Formula & Space group & Case & Method & Shear modulus (Hill average) [GPa] & Young's modulus (Hill average) [GPa] & Elastic constant C11 [GPa] & Elastic constant C12 [GPa] & Elastic constant C13 [GPa] \\
\hline
K2MgCl2I2 & I4/mmm & under 1.5 GPa & DFT-PBEsol & 11.83 & 31.03 & 53.91 & 20.33 & 13.38 \\